Calculated properties

CsLaTh2O6 (space group C2/m) / HSE06 hybrid DFT / net magnetic moment 0.00 μB/formula unit
Ru2ZrSi (space group Fm-3m) / r2SCAN meta-GGA / net magnetic moment 0.00 μB per formula unit
Hf2Zr3Ge2Sb2 (space group Cmcm) / r2SCAN+rVV10 / total magnetic moment per formula unit 0.00 μB
Na2GeS3 (space group C2/m) / r2SCAN meta-GGA / magnetic moment per formula unit 0.00 μB
Mg5SeS4 (space group I4/mmm) / r2SCAN meta-GGA / net magnetic moment per f.u. 0.00 μ_B
Bi2MgO6 (space group P42/mnm) / r2SCAN meta-GGA / total magnetic moment 0.00 μB per formula unit
Co3GeTe4 (space group I-42m) / HSE06 hybrid DFT (remark: another spin order may be lower) / magnetic moment 9.00 μB/formula unit
MnFe2CoB4 (space group Pm) / r2SCAN meta-GGA / total magnetic moment 0.00 μB per formula unit
Nb3Cu2 (space group I4/mmm) / r2SCAN meta-GGA / net magnetic moment per f.u. 0.00 μ_B
Lu2O2Te (space group I4/mmm) / DFT (PBE) / magnetic moment 0.00 μB/formula unit
La4O4SeS (space group P2/m) / DFT (PBE) / magnetic moment 0.00 μB/formula unit
PuPdSn (space group P-62m) / DFT (PBE) / net magnetic moment per f.u. 0.00 μ_B
HoTa3O9 (space group P21/m) / r2SCANh (remark: 4f moments left out) / net moment per formula unit 0.00 μB
Sc5HfC4 (space group C2/m) / r2SCAN meta-GGA / net moment per formula unit 1.08 μB
Bi4Te3S3 (space group R-3m) / r2SCAN+rVV10 / net magnetic moment 0.00 μB per formula unit
alpha-TiCl3 / rev-vdW-DF2 / total magnetic moment 1.0 μB/formula unit